Task: estimate the DFT-r2SCAN result for Cr4NbSc (F-43m).
Answer: spectral reflectance R(λ) at 450 nm 58 %, spectral reflectance R(λ) at 550 nm 61 %, spectral reflectance R(λ) at 633 nm 61 % and spectral reflectance R(λ) at 650 nm 61 %

Q: What does DFT-r2SCAN give for IrRh5Nb4 (P-1)?
A: The spectral reflectance R(λ) at 450 nm is 60 %, the spectral reflectance R(λ) at 550 nm is 60 %, the spectral reflectance R(λ) at 633 nm is 61 % and the spectral reflectance R(λ) at 650 nm is 61 %.

Task: estimate the DFT-r2SCAN result for Sn3Ni12Ti (P4/mmm).
Answer: spectral reflectance R(λ) at 450 nm 55 %, spectral reflectance R(λ) at 550 nm 61 %, spectral reflectance R(λ) at 633 nm 68 % and spectral reflectance R(λ) at 650 nm 68 %

Q: What does DFT-r2SCAN give for TbLiGe (P-62m)?
A: The spectral reflectance R(λ) at 450 nm is 53 %, the spectral reflectance R(λ) at 550 nm is 49 %, the spectral reflectance R(λ) at 633 nm is 50 % and the spectral reflectance R(λ) at 650 nm is 50 %.

Q: What does r²SCAN+U give for Sr3Fe2NbO9 (P-3m1)?
A: The spectral reflectance R(λ) at 450 nm is 19 %, the spectral reflectance R(λ) at 550 nm is 14 %, the spectral reflectance R(λ) at 633 nm is 12 % and the spectral reflectance R(λ) at 650 nm is 12 %.

Task: estimate the DFT-r2SCAN result for ZnNi9Zr2 (P4/mmm).
Answer: spectral reflectance R(λ) at 450 nm 62 %, spectral reflectance R(λ) at 550 nm 61 %, spectral reflectance R(λ) at 633 nm 66 % and spectral reflectance R(λ) at 650 nm 66 %

Task: estimate the r²SCAN+rVV10 result for Pb2SbBr (R-3m).
Answer: spectral reflectance R(λ) at 450 nm 57 %, spectral reflectance R(λ) at 550 nm 54 %, spectral reflectance R(λ) at 633 nm 51 % and spectral reflectance R(λ) at 650 nm 51 %

Task: estimate the DFT-r2SCAN result for Au3Cu2La2 (Cmcm).
Answer: spectral reflectance R(λ) at 450 nm 46 %, spectral reflectance R(λ) at 550 nm 53 %, spectral reflectance R(λ) at 633 nm 59 % and spectral reflectance R(λ) at 650 nm 59 %

Q: What does DFT-r2SCAN give for AlRuMg2 (P4mm)?
A: The spectral reflectance R(λ) at 450 nm is 49 %, the spectral reflectance R(λ) at 550 nm is 51 %, the spectral reflectance R(λ) at 633 nm is 57 % and the spectral reflectance R(λ) at 650 nm is 57 %.

Task: estimate the DFT-r2SCAN result for Zn5Cu3Y2 (P-4m2).
Answer: spectral reflectance R(λ) at 450 nm 44 %, spectral reflectance R(λ) at 550 nm 70 %, spectral reflectance R(λ) at 633 nm 78 % and spectral reflectance R(λ) at 650 nm 79 %

Task: estimate the DFT-r2SCAN result for CoFeTa (Imma).
Answer: spectral reflectance R(λ) at 450 nm 57 %, spectral reflectance R(λ) at 550 nm 57 %, spectral reflectance R(λ) at 633 nm 60 % and spectral reflectance R(λ) at 650 nm 61 %

Task: estimate the r²SCAN+U result for ZrFeSr2O6 (P4/mmm).
Answer: spectral reflectance R(λ) at 450 nm 21 %, spectral reflectance R(λ) at 550 nm 15 %, spectral reflectance R(λ) at 633 nm 15 % and spectral reflectance R(λ) at 650 nm 15 %

Q: What does DFT-r2SCAN give for BiCo6Sc12 (Im-3)?
A: The spectral reflectance R(λ) at 450 nm is 55 %, the spectral reflectance R(λ) at 550 nm is 54 %, the spectral reflectance R(λ) at 633 nm is 54 % and the spectral reflectance R(λ) at 650 nm is 54 %.

Q: What does DFT-r2SCAN give for Ag4YLa (Cmmm)?
A: The spectral reflectance R(λ) at 450 nm is 51 %, the spectral reflectance R(λ) at 550 nm is 57 %, the spectral reflectance R(λ) at 633 nm is 55 % and the spectral reflectance R(λ) at 650 nm is 54 %.

Task: estimate the DFT-r2SCAN result for TiAgAuZn (F-43m).
Answer: spectral reflectance R(λ) at 450 nm 47 %, spectral reflectance R(λ) at 550 nm 39 %, spectral reflectance R(λ) at 633 nm 43 % and spectral reflectance R(λ) at 650 nm 46 %

Task: estimate the DFT-r2SCAN result for Ni3BAs (C2/m).
Answer: spectral reflectance R(λ) at 450 nm 49 %, spectral reflectance R(λ) at 550 nm 55 %, spectral reflectance R(λ) at 633 nm 57 % and spectral reflectance R(λ) at 650 nm 57 %